## BaCuAgSb2 (space group P4/nmm), (112) surface, ending in Cu over Sb
r2SCAN+rVV10 results
outer atoms move out from slab middle (Cu): -0.62 Å

## GaBPAs (space group R3m)
BEEF-vdW results
volume: 17.5 Å³/atom

## MgGeP (space group R-3m)
r2SCAN meta-GGA results
plasma frequency: 0.87 eV
rms Fermi velocity: 3.94 ×10⁵ m/s
resistivity times mean free path: 300 ×10⁻¹⁶ Ω m²
lowest plasma frequency: 0.49 eV
highest plasma frequency: 1.01 eV
resistivity times mean free path along best axis: 242 ×10⁻¹⁶ Ω m²

## MoMnIrSi (space group F-43m)
r2SCAN meta-GGA results
nearest neighbours (Mn–Ir): 2.59 Å
nearest neighbours (Mo–Mn): 2.59 Å
nearest neighbours (Mo–Si): 2.59 Å